Computed values

P-31m Ta2N(0001) on Fd-3m TiW(111) [bcc (111)]
functional: r²SCAN+rVV10
work per unit area to separate the interface into two free surfaces: 5.05 J/m²
minimum distance across the interface d_min: 2.52 Å
contact potential: 0.57 eV